Computed values

[r2SCAN+rVV10] K1 Rb1 Sb2 Sn2 (P3m1): theoretical minimum vertical band gap in the presence of SOC = 0.48 eV